## Na3SiO3(OH)·H2O (P21/c)
r²SCAN results
electron DOS effective mass: 0.48 m_0
effective DOS Nc (T = 300 K): 8.3e+18 cm^-3
spacing of the two lowest CBs: 1.50 eV
mh*: 28 m_0
density of states effective mass of holes: 14 m_0
effective density of states in the valence band at room temperature: 1.3e+21 cm^-3